Ru9Be3O4 (P3m1) by r2SCAN meta-GGA -> conventional cell volume 171.4 Å³, number of formula units Z 1, volume per atom 10.71 Å³
antiperovskite Na3SeH by DFT (PBEsol) -> conventional cell volume (5 atoms) 91.14 Å³, volume per atom 18.23 Å³
Li4TlInBi2 (P-3m1) by r²SCAN+rVV10 -> conventional cell volume 356.6 Å³, number of formula units Z 2
ScPtAs (F-43m) by MACE-MPA-0 (machine-learned potential) -> conventional cell volume (12 atoms) 232.1 Å³
In4BrSe2S (Cm) by MACE-MPA-0 (machine-learned potential) -> conventional cell volume (16 atoms) 492.4 Å³
BiSbS (P4/nmm) by r²SCAN+rVV10 -> conventional cell volume (Z = 2) 154.6 Å³
HfRuP8 (P-31c) by r2SCAN meta-GGA -> conventional cell volume (Z = 2) 333.0 Å³
MoCr4Mg (F-43m) by PET-OMat-S (machine-learned potential) -> conventional cell volume 320.6 Å³, number of atoms in the cell 24
SiSe2 (Ibam) by HSE06+D3 -> conventional cell volume 359.7 Å³, number of formula units Z 4
Ta2Ni (Fmmm) by HSEsol -> conventional cell volume 180.1 Å³, number of atoms in the cell 12
CaNi2P2 (I4/mmm) by HSE06 hybrid DFT -> conventional cell volume 140.0 Å³, number of atoms in the cell 10
C52H32N6 (P-1) by HSE06+D3 -> conventional cell volume 928.6 Å³, number of formula units Z 1
B3 AlP by PET-OMat-S+D3(BJ) (machine-learned potential) -> conventional cell volume 162.1 Å³, number of formula units Z 4
WAlO4 (Cmmm) by CHGNet 0.3.0 (machine-learned potential) (remark: doubtful: it relaxed to a cell whose proportions differ from the given one's by over 8%) -> conventional cell volume 126.7 Å³, number of formula units Z 2
MgGeAsP (I2_12_12_1) by DFT (PBE) -> conventional cell volume (16 atoms) 384.2 Å³
Sr2YCu2CrO8 (P4/mmm) by r²SCAN+U -> conventional cell volume (14 atoms) 162.7 Å³